1. W (space group Fm-3m): GFN1-xTB (tight binding) unit cell volume (4 atoms) 67.40 Å³
2. BaSrCdSb$_{2}$ (space group Cmc2$_{1}$): MACE-MPA-0 (machine-learned potential) unit cell volume 714.4 Å³, number of atoms in the cell 20
3. Y$_{2}$PbSi (space group Amm2): WC unit cell volume (Z = 2) 198.4 Å³, volume per atom 24.80 Å³
4. Cd2HgSTe2 (space group P3m1): GGA-PBEsol unit cell volume 185.8 Å³, number of atoms in the cell 6, volume per atom 30.96 Å³
5. KBaCoF$_{6}$ (space group F-43m): r2SCAN+U unit cell volume 515.9 Å³, number of atoms in the cell 36, volume per atom 14.33 Å³
6. Mg$_{2}$MnAu$_{3}$Sb$_{3}$ (space group P2$_{1}$/c): r²SCAN unit cell volume 791.3 Å³, number of formula units Z 4
7. Ti$_{2}$TaRu$_{3}$ (space group P4/mmm): r²SCAN unit cell volume (Z = 1) 88.98 Å³, volume per atom 14.83 Å³
8. RhNiSi$_{3}$Ge (space group P2/m): GGA-PBEsol unit cell volume 174.5 Å³, number of formula units Z 2
9. Y$_{2}$Pt$_{2}$Au (space group Immm): BEEF-vdW unit cell volume 219.4 Å³, number of atoms in the cell 10
10. Ag$_{2}$PbNpI$_{8}$ (space group P-1): r2SCAN+U unit cell volume 504.5 Å³, number of formula units Z 1, volume per atom 42.04 Å³
11. CdInMoO$_{4}$ (space group Imma): r2SCAN+U unit cell volume 381.9 Å³, number of atoms in the cell 28
12. Ti$_{3}$Zr$_{3}$Au$_{2}$ (space group R32): GGA-PBEsol unit cell volume (hexagonal axes) 436.0 Å³, number of atoms in the cell 24, volume per atom 18.16 Å³
13. Sc$_{3}$Pt$_{3}$CuGe$_{2}$ (space group P-62m): GGA-PBEsol unit cell volume (9 atoms) 146.7 Å³
14. ScV$_{4}$Al$_{8}$ (space group I4/mmm): r²SCAN unit cell volume 428.2 Å³, number of formula units Z 2
15. K$_{2}$CoVO$_{4}$(OH) (space group Ama2): r2SCAN+U unit cell volume 668.4 Å³, number of formula units Z 4
16. PbCl$_{2}$ (space group P-3m1): r2SCAN+rVV10 unit cell volume 92.10 Å³, number of atoms in the cell 3
17. ScP (space group P6$_{3}$/mmc): DFT-LDA unit cell volume (4 atoms) 87.08 Å³, volume per atom 21.77 Å³
18. CdSiCl$_{6}$ (space group R-3): SevenNet-0+D3(BJ) (machine-learned potential) unit cell volume (hexagonal axes) 536.8 Å³, number of atoms in the cell 24
19. Cs$_{3}$Ag$_{2}$Cl$_{3}$IBr (space group I-4m2): PET-OMat-S (machine-learned potential) unit cell volume (20 atoms) 809.4 Å³, volume per atom 40.47 Å³
20. Ba$_{6}$AlGaO$_{10}$ (space group I-42m): HISS unit cell volume 603.7 Å³, number of formula units Z 2
21. MgZn$_{3}$S$_{2}$Se$_{2}$ (space group R3m): MACE-MPA-0 (machine-learned potential) unit cell volume (hexagonal axes) 546.7 Å³, number of formula units Z 3
22. Cu$_{2}$CdSnO$_{4}$ (space group P4mm): vdW-DF-C09 unit cell volume 104.6 Å³, number of atoms in the cell 8, volume per atom 13.07 Å³
23. Ga4N2PAs (space group Pm): SG4 unit cell volume (Z = 1) 127.7 Å³
24. LiNbRhGa (space group F-43m): GGA-PBEsol unit cell volume (16 atoms) 223.0 Å³, volume per atom 13.94 Å³